* NaMn$_{2}$InCl$_{6}$ [C2/c]: r²SCAN+U+rVV10 unit cell volume 1057 Å³, number of atoms in the cell 40
* RuNi$_{5}$Si$_{6}$ [Pmm2]: WC unit cell volume (Z = 1) 140.0 Å³, volume per atom 11.67 Å³
* Zn$_{2}$STe [R3m]: Stillinger-Weber (force field) unit cell volume (hexagonal axes, 12 atoms) 291.4 Å³
* Cd$_{2}$Sn$_{2}$As$_{3}$P [Fmm2]: MS-PBEl unit cell volume 896.4 Å³, number of formula units Z 4, volume per atom 28.01 Å³
* PrCrF$_{6}$ [Fm$\bar{3}$m]: r²SCAN+U unit cell volume (Z = 4) 598.7 Å³, volume per atom 18.71 Å³
* RuIn$_{3}$ [Pnma]: DFT (PBEsol) unit cell volume 324.3 Å³, number of formula units Z 4
* C22H18N2O2S4 [P21/c]: rVV10 unit cell volume 1040 Å³, number of atoms in the cell 96
* BaNbO$_{2}$N [Ima2]: hybrid DFT (HSE06) unit cell volume 276.0 Å³, number of atoms in the cell 20
* K$_{2}$TiPoO$_{6}$ [Fm$\bar{3}$m]: SCAN unit cell volume 514.1 Å³, number of atoms in the cell 40
* RhCuAl$_{6}$ [Cmmm]: DFT (PBEsol) unit cell volume 236.4 Å³, number of atoms in the cell 16, volume per atom 14.78 Å³
* CoNiCuAl$_{3}$ [P4mm]: MACE-MPA-0 (machine-learned potential) unit cell volume (6 atoms) 73.05 Å³
* InGa$_{2}$Si$_{3}$S$_{3}$ [C2/m]: DFT (r2SCAN) unit cell volume (36 atoms) 825.5 Å³
* Zr3RhGa5 [P-62m]: PET-OMat-S (machine-learned potential) unit cell volume 158.3 Å³, number of formula units Z 1
* Sn(NH3)BrCl [P1]: rev-vdW-DF2 unit cell volume (7 atoms) 126.7 Å³
* VP [I41md]: DFT-LDA unit cell volume (Z = 4) 101.2 Å³
* Th$_{2}$PtP$_{2}$ [P6$_{3}$/mmc]: DFT (r2SCAN) unit cell volume (Z = 2) 222.2 Å³
* Rb$_{2}$PbI$_{4}$ [C2/m]: DFT (PBEsol) unit cell volume (Z = 2) 613.5 Å³, volume per atom 43.82 Å³
* lanthanum yttrium sulfide [P3m1]: DFT (PBE) unit cell volume (5 atoms) 125.8 Å³, volume per atom 25.15 Å³
* MoC$_{2}$ [P6$_{2}$22]: DFT (PBEsol) unit cell volume (9 atoms) 77.00 Å³
* Nb2Ni [I4/mcm]: DFT (PBEsol) unit cell volume 182.9 Å³, number of atoms in the cell 12
* CaNb2Pt2 [Fmmm]: DFT (PBEsol) unit cell volume 405.3 Å³, number of atoms in the cell 20, volume per atom 20.27 Å³
* TaNbAs$_{2}$ [Imm2]: DFT (PBEsol) unit cell volume 136.9 Å³, number of formula units Z 2
* V2Si2O7 [Fd-3m]: r²SCAN+rVV10 unit cell volume 753.3 Å³, number of atoms in the cell 88
* SrMg2CuGa [I4mm]: DFT (PBEsol) unit cell volume (Z = 2) 226.0 Å³
* zinc(II) bromide [I$\bar{4}$2d]: PET-OMAD-S (machine-learned potential) unit cell volume (12 atoms) 354.3 Å³
* Mo$_{5}$Si$_{2}$ [C2]: DFT (r2SCAN) unit cell volume 1830 Å³, number of formula units Z 18
* Fe$_{2}$Ge$_{3}$ [Pcca]: DFT (r2SCAN) unit cell volume (Z = 4) 280.0 Å³
* LaPtZn$_{4}$ [Pmma]: DFT (r2SCAN) unit cell volume 226.8 Å³, number of formula units Z 2
* CeCdF$_{6}$ [R$\bar{3}$]: DFT (r2SCAN) unit cell volume (hexagonal axes, 24 atoms) 491.8 Å³
* dimagnesium silicate [Fd$\bar{3}$m]: DFT (r2SCAN) unit cell volume 524.2 Å³, number of formula units Z 8, volume per atom 9.360 Å³
* Cs$_{2}$CdGe$_{3}$S$_{8}$ [P2$_{1}$2$_{1}$2$_{1}$]: MS2 unit cell volume (56 atoms) 1720 Å³
* Mg$_{3}$SeS$_{2}$ [Cc]: DFT (r2SCAN) unit cell volume 569.3 Å³, number of atoms in the cell 24